Calculated properties

Q: What does r2SCAN meta-GGA give for P3PdRhSe (space group No. 7)?
A: The ΔH_f is -0.59 eV per atom.

Q: What does DFT (PBEsol) give for TiNbO4 (space group I-4m2)?
A: The theoretical E_gap is 0.00 eV.

Task: estimate the SevenNet-l3i5+D3(BJ) (machine-learned potential) result for a sheet of GaInSe2 (space group No. 186) (3 monolayers).
Answer: energy of cleavage 0.30 J/m^2

Task: estimate the r2SCAN+rVV10 result for Cd7In2Te10 (space group No. 5).
Answer: m_e* 0.12 m0

Q: What does PBEsol, Reuss's bound at 300 K give for B2Ru2Y (space group No. 70)?
A: The bulk modulus in the Reuss approximation at 300 K calculated with the PBEsol functional is 186.7 GPa.

Q: What does r2SCAN meta-GGA give for PtRhScZn (space group No. 216)?
A: The mean atomic volume is 15.2 A^3/atom.

Task: estimate the r2SCAN meta-GGA result for PbPtO3 (space group Pnma).
Answer: theoretical E_gap 1.06 eV

Task: estimate the PBEsol+DMFT at 600 K with a fixed double counting, paramagnetic result for CoFeS4 (space group No. 14) (double counting: fixed, kelvin: 600).
Answer: paramagnetic DMFT band gap 0.0 eV, DMFT mass enhancement 1/Z 2.9, γ per formula unit (DMFT) 34.3 mJ/(mol K²), largest screened local moment along one axis from paramagnetic DMFT 0.8 μ_B and largest single-axis instantaneous local moment from dynamical mean-field theory 1.49 μ_B

Q: What does r2SCAN+rVV10 give for BeCs2GeSe4 (space group No. 70)?
A: The magnetic moment is 0.00 Bohr magnetons per atom.

Task: estimate the r2SCAN meta-GGA result for IrSnZr (space group No. 190).
Answer: ΔH_f -0.83 eV per atom

Q: What does DFT (PBEsol) give for calcite lutetium orthoborate (space group No. 167)?
A: The lowest optical phonon frequency at Γ (imaginary shown as negative) is 97.53 1/cm, the lattice thermal conductivity (κ_xx + κ_yy + κ_zz)/3 at 300 K is 7.713 W/m-K, the phonon thermal conductivity perpendicular to the c-axis at 300 K is 7.548 W/m-K, the lattice thermal conductivity κ_L along c at 300 K is 8.043 W/m-K and the isotopically pure lattice thermal conductivity κ_pure at 300 K, averaged over x, y and z is 7.813 W/m-K.

Task: estimate the r2SCAN meta-GGA result for Th2Si (space group I4/mcm).
Answer: mean atomic volume 27.3 A^3/atom

Q: What does DFT (PBEsol) give for NiSi2 (space group Fm-3m) (+4.5% shear strain between [001] and [110]) (remark: without LO-TO splitting)?
A: The highest Γ-point phonon frequency is 346 1/cm.

Q: What does rev-vdW-DF2 give for Na2S3Zr (space group No. 12)?
A: The magnetic moment is 0.00 Bohr magnetons per atom.

Q: What does DFT (PBEsol) give for CsCl-type CaPd (space group Pm-3m)?
A: The line resistivity at 8 nm linewidth and 300 K (square cross-section) is 18.9 uOhm cm.

Q: What does DFT (PBE) give for BeN2U (space group No. 122)?
A: The mean atomic volume is 10.9 A^3/atom.